Computed values

Mg2B3H13 (space group C2, monoclinic) / a learned potential, harmonic, on a structure that the potential relaxed and DFT didn't / wavenumber of the lowest-lying q = 0 optical phonon computed with an ML potential (negative for an unstable mode) 44 cm^-1 / highest Γ-point phonon frequency without LO-TO splitting (machine-learning potential) 2478 cm^-1 / lowest phonon frequency at cell-doubling wavevectors from a machine-learning potential (negative if imaginary) 16 cm^-1 / MLIP minimum phonon frequency ω_min (negative if imaginary, otherwise 0) 0 cm^-1 / phonon ω_max (MLIP) 2480 cm^-1 / average phonon frequency from a machine-learning interatomic potential 1076 cm^-1
Hg2Pd3 (space group I4/mmm, tetragonal) / a learned potential, harmonic, on a structure that the potential relaxed and DFT didn't / wavenumber of the lowest-lying q = 0 optical phonon computed with an ML potential (negative for an unstable mode) 78 cm^-1 / highest Γ-point phonon frequency without LO-TO splitting (machine-learning potential) 186 cm^-1 / lowest phonon frequency at cell-doubling wavevectors from a machine-learning potential (negative if imaginary) 36 cm^-1 / MLIP minimum phonon frequency ω_min (negative if imaginary, otherwise 0) 0 cm^-1 / phonon ω_max (MLIP) 192 cm^-1 / average phonon frequency from a machine-learning interatomic potential 118 cm^-1
K2Ba3S6 (space group Pmm2) / PET-MAD, harmonic (on a structure that the potential relaxed and DFT didn't) / wavenumber of the lowest-lying q = 0 optical phonon computed with an ML potential (negative for an unstable mode) 38 cm^-1 / highest Γ-point phonon frequency without LO-TO splitting (machine-learning potential) 463 cm^-1 / lowest phonon frequency at cell-doubling wavevectors from a machine-learning potential (negative if imaginary) 17 cm^-1 / MLIP minimum phonon frequency ω_min (negative if imaginary, otherwise 0) 0 cm^-1 / phonon ω_max (MLIP) 463 cm^-1 / average phonon frequency from a machine-learning interatomic potential 149 cm^-1
Ag2InGaS4 (space group I-4), element: Ag / a learned potential, harmonic, on a structure that the potential relaxed and DFT didn't / wavenumber of the lowest-lying q = 0 optical phonon computed with an ML potential (negative for an unstable mode) 32 cm^-1 / highest Γ-point phonon frequency without LO-TO splitting (machine-learning potential) 361 cm^-1 / lowest phonon frequency at cell-doubling wavevectors from a machine-learning potential (negative if imaginary) 31 cm^-1 / MLIP minimum phonon frequency ω_min (negative if imaginary, otherwise 0) 0 cm^-1 / phonon ω_max (MLIP) 390 cm^-1 / average phonon frequency from a machine-learning interatomic potential 192 cm^-1
WC-type MoN / PET-MAD, harmonic (on a structure that the potential relaxed and DFT didn't) / wavenumber of the lowest-lying q = 0 optical phonon computed with an ML potential (negative for an unstable mode) 301 cm^-1 / highest Γ-point phonon frequency without LO-TO splitting (machine-learning potential) 391 cm^-1 / lowest phonon frequency at cell-doubling wavevectors from a machine-learning potential (negative if imaginary) 102 cm^-1 / MLIP minimum phonon frequency ω_min (negative if imaginary, otherwise 0) 0 cm^-1 / phonon ω_max (MLIP) 507 cm^-1 / average phonon frequency from a machine-learning interatomic potential 292 cm^-1
KIO3 (space group P-42_1c, tetragonal) / a learned potential, harmonic, on a structure that the potential relaxed and DFT didn't / wavenumber of the lowest-lying q = 0 optical phonon computed with an ML potential (negative for an unstable mode) -26 cm^-1 / highest Γ-point phonon frequency without LO-TO splitting (machine-learning potential) 823 cm^-1 / lowest phonon frequency at cell-doubling wavevectors from a machine-learning potential (negative if imaginary) -20 cm^-1 / MLIP minimum phonon frequency ω_min (negative if imaginary, otherwise 0) -26 cm^-1 / phonon ω_max (MLIP) 838 cm^-1
SiP2O7 (space group P6_3/m, hexagonal) / a learned potential, harmonic, on a structure that the potential relaxed and DFT didn't / wavenumber of the lowest-lying q = 0 optical phonon computed with an ML potential (negative for an unstable mode) 97 cm^-1 / highest Γ-point phonon frequency without LO-TO splitting (machine-learning potential) 1331 cm^-1 / lowest phonon frequency at cell-doubling wavevectors from a machine-learning potential (negative if imaginary) 42 cm^-1 / MLIP minimum phonon frequency ω_min (negative if imaginary, otherwise 0) -43 cm^-1 / phonon ω_max (MLIP) 1342 cm^-1 [experiment: SiP2O7 (cubic, Pa-3): highest zone-centre phonon 1234 cm⁻¹ (polycrystal, Ag mode, Raman spectroscopy)]
CsMgScTe3 (space group Cmcm), element: Cs / a learned potential, harmonic, on a structure that the potential relaxed and DFT didn't / wavenumber of the lowest-lying q = 0 optical phonon computed with an ML potential (negative for an unstable mode) 40 cm^-1 / highest Γ-point phonon frequency without LO-TO splitting (machine-learning potential) 301 cm^-1 / lowest phonon frequency at cell-doubling wavevectors from a machine-learning potential (negative if imaginary) 22 cm^-1 / MLIP minimum phonon frequency ω_min (negative if imaginary, otherwise 0) 0 cm^-1 / phonon ω_max (MLIP) 310 cm^-1 / average phonon frequency from a machine-learning interatomic potential 126 cm^-1
KMg4B3O9 (space group P2/c) / a learned potential, harmonic, on a structure that the potential relaxed and DFT didn't / wavenumber of the lowest-lying q = 0 optical phonon computed with an ML potential (negative for an unstable mode) 53 cm^-1 / highest Γ-point phonon frequency without LO-TO splitting (machine-learning potential) 1431 cm^-1 / lowest phonon frequency at cell-doubling wavevectors from a machine-learning potential (negative if imaginary) 30 cm^-1 / MLIP minimum phonon frequency ω_min (negative if imaginary, otherwise 0) 0 cm^-1 / phonon ω_max (MLIP) 1453 cm^-1 / average phonon frequency from a machine-learning interatomic potential 519 cm^-1
MgAl (space group Pm-3m) / a learned potential, harmonic, on a structure that the potential relaxed and DFT didn't / wavenumber of the lowest-lying q = 0 optical phonon computed with an ML potential (negative for an unstable mode) 263 cm^-1 / highest Γ-point phonon frequency without LO-TO splitting (machine-learning potential) 263 cm^-1 / lowest phonon frequency at cell-doubling wavevectors from a machine-learning potential (negative if imaginary) -84 cm^-1 / MLIP minimum phonon frequency ω_min (negative if imaginary, otherwise 0) -84 cm^-1 / phonon ω_max (MLIP) 291 cm^-1
NaZnF3 (space group Im-3) / a learned potential, harmonic, on a structure that the potential relaxed and DFT didn't / wavenumber of the lowest-lying q = 0 optical phonon computed with an ML potential (negative for an unstable mode) -58 cm^-1 / highest Γ-point phonon frequency without LO-TO splitting (machine-learning potential) 515 cm^-1 / lowest phonon frequency at cell-doubling wavevectors from a machine-learning potential (negative if imaginary) -62 cm^-1 / MLIP minimum phonon frequency ω_min (negative if imaginary, otherwise 0) -62 cm^-1 / phonon ω_max (MLIP) 546 cm^-1
CuAgTl2S2 (space group Pccm, orthorhombic), element: Cu / a learned potential, harmonic, on a structure that the potential relaxed and DFT didn't / wavenumber of the lowest-lying q = 0 optical phonon computed with an ML potential (negative for an unstable mode) 36 cm^-1 / highest Γ-point phonon frequency without LO-TO splitting (machine-learning potential) 256 cm^-1 / lowest phonon frequency at cell-doubling wavevectors from a machine-learning potential (negative if imaginary) 14 cm^-1 / MLIP minimum phonon frequency ω_min (negative if imaginary, otherwise 0) 0 cm^-1 / phonon ω_max (MLIP) 256 cm^-1 / average phonon frequency from a machine-learning interatomic potential 106 cm^-1